Computed values

Q: What does r2SCAN give for Fe₅B₂Bi (space group I4/mcm, #140)?
A: The unit cell volume is 397.1 Å³ and the number of atoms in the cell is 32.

Q: What does PBE give for SnSi₂S₆ (space group C2, #5)?
A: The unit cell volume is 441.0 Å³, the number of atoms in the cell is 18 and the volume per atom is 24.50 Å³.

Task: estimate the r2SCAN result for CsScS₂ (space group P6₃/mmc, #194).
Answer: unit cell volume 207.1 Å³ and number of atoms in the cell 8

Task: estimate the PBE result for Li₂MnS₂ (space group Ibam, #72).
Answer: unit-cell volume (Z = 4) 334.2 Å³

Q: What does PET-MAD-S 1.6+D3(BJ) (machine-learned potential) give for cubic gallium monophosphide?
A: The volume of the conventional unit cell (Z = 4) is 159.4 Å³.

Task: estimate the rVV10 result for C10H14O4Pt (space group P-1).
Answer: unit cell volume 265.6 Å³ and number of atoms in the cell 29

Task: estimate the vdW-DF2 result for NbVW (space group Imma, #74).
Answer: volume of the unit cell 207.4 Å³ and number of formula units Z 4

Task: estimate the r2SCAN result for InAsF6 (space group R-3m).
Answer: unit cell volume (hexagonal axes) 372.0 Å³, number of formula units Z 3 and volume per atom 15.50 Å³